First-principles data

Mg₃Sb₂ (C2/m) by PBE => conventional cell volume (10 atoms) 264.4 Å³, volume per atom 26.44 Å³
2H-YCuO₂ by WC => unit cell volume (8 atoms) 121.5 Å³
Co₄WNb₅ (P4/mmm) by vdW-DF3-opt1 => unit cell volume (Z = 1) 144.0 Å³
Cu₃NaF₇ (C2/c) by PBE (remark: doubtful) => volume of the conventional unit cell (Z = 4) 562.8 Å³